[r2SCAN meta-GGA] RuNi3GeSi3 (R3) (remark: doubtful: it includes the strain energy of another functional's geometry): formation enthalpy = -0.41 eV atom⁻¹
[r2SCAN meta-GGA] NiCuP (F-43m): formation enthalpy = -0.28 eV atom⁻¹
[PET-OMat-S (machine-learned potential)] Cs5KAs2 (P-6m2): formation enthalpy = -0.28 eV atom⁻¹
[r2SCAN meta-GGA] Au4Zn8Ga (Pmm2): formation enthalpy = -0.09 eV atom⁻¹
[AM05] BaIrNiAs2 (I-4m2): formation enthalpy = -0.61 eV atom⁻¹
[r2SCAN meta-GGA] LiYF4 (P4/mmm): formation enthalpy = -3.99 eV atom⁻¹
[r2SCAN meta-GGA] RaTiO3 (Amm2): formation enthalpy = -3.29 eV atom⁻¹
[SevenNet-l3i5 (machine-learned potential)] Y2PtZn (P4/mmm): formation enthalpy = -0.83 eV atom⁻¹
[PET-OMat-S (machine-learned potential)] LiAg3Cd2Ge2Se6Te2 (P1): formation enthalpy = -0.38 eV atom⁻¹
[r2SCAN meta-GGA] YB3 (Pmc21): formation enthalpy = -0.60 eV atom⁻¹
[r2SCAN meta-GGA] Y2CrPt9 (P4/mmm): formation enthalpy = -0.79 eV atom⁻¹
[r2SCAN meta-GGA] CaLa2Ga6 (P6/mmm): formation enthalpy = -0.74 eV atom⁻¹
[r²SCAN+rVV10] BaCa2EuSb2O (I4mm): formation enthalpy = -1.90 eV atom⁻¹
[r2SCAN meta-GGA] SrMgPt2Ga2 (P-3m1): formation enthalpy = -0.89 eV atom⁻¹
[DFT (PBEsol)] Au3BiTe4 (C2/m): formation enthalpy = -0.08 eV atom⁻¹
[vdW-DF3-opt1] Ti4CN3 (Cmmm) (remark: doubtful: it includes the strain energy of another functional's geometry): formation enthalpy = -1.79 eV atom⁻¹
[r²SCAN+rVV10] Bi34Ir3Br37 (P1): formation enthalpy = -0.52 eV atom⁻¹
[r2SCAN meta-GGA] RbInO2 (R-3m): formation enthalpy = -1.74 eV atom⁻¹
[r2SCAN meta-GGA] Na3HgF6 (R3): formation enthalpy = -2.28 eV atom⁻¹
[r2SCAN meta-GGA] Zr2CoGa8 (P4/mmm): formation enthalpy = -0.44 eV atom⁻¹
[r2SCAN meta-GGA] Na5Li3Ti2S8 (C2/c): formation enthalpy = -1.51 eV atom⁻¹
[r2SCAN meta-GGA] TiZrInGa (P4mm): formation enthalpy = -0.44 eV atom⁻¹
[DFT (PBEsol)] Cd2PbO4 (Pbam): formation enthalpy = -1.06 eV atom⁻¹
[SCAN+rVV10] Cd2In2O5 (R3m) (remark: doubtful: it includes the strain energy of another functional's geometry): formation enthalpy = -1.54 eV atom⁻¹